Computed values

PBEsol predicts that O3Sr4 (P-43m) has a unit cell volume (Z = 1) of 179.7 Å³.
LDA predicts that Cd3HgSe3Te3Zn2 (Cm) has a unit cell volume (24 atoms) of 682.7 Å³.